Calculated properties

## Sb<sub>3</sub>Te<sub>2</sub>S [P-3m1, trigonal]
r2SCAN+rVV10 results
solar absorptivity of the opaque material: 42 %
light transmittance τ<sub>v</sub> of a 10 nm layer: 10 %
hyperbolic bandwidth: 0.00 eV
average interband ε₂ between 800 and 2500 nm: 15

## rock-salt GeSe [Fm-3m]
DFT-r2SCAN results
solar absorptivity of the opaque material: 33 %
light transmittance τ<sub>v</sub> of a 10 nm layer: 5 %
average interband ε₂ between 800 and 2500 nm: 31

## orthorhombic Ag2HgSnTe2S2 [Fmm2]
r2SCAN+rVV10 results
solar absorptivity of the opaque material: 71 %
light transmittance τ<sub>v</sub> of a 10 nm layer: 52 %
hyperbolic bandwidth: 0.00 eV
average interband ε₂ between 800 and 2500 nm: 3.5

## orthorhombic Ag3AuTe2 [Ibam]
r2SCAN+rVV10 results
solar absorptivity of the opaque material: 57 %
light transmittance τ<sub>v</sub> of a 10 nm layer: 29 %
hyperbolic bandwidth: 0.00 eV
average interband ε₂ between 800 and 2500 nm: 7.5

## MgAl<sub>2</sub>Ge<sub>2</sub> [P-3m1, trigonal]
DFT-r2SCAN results
solar absorptivity of the opaque material: 53 %
light transmittance τ<sub>v</sub> of a 10 nm layer: 18 %
hyperbolic bandwidth: 0.00 eV
average interband ε₂ between 800 and 2500 nm: 0.60